Q: What does r2SCAN give for a random alloy of Zn0.125Mg0.875Al2O4 (Fd-3m)?
A: The average first-neighbour Zn–O interatomic distance is 1.95 Å and the average first-neighbour Mg–O interatomic distance is 1.94 Å.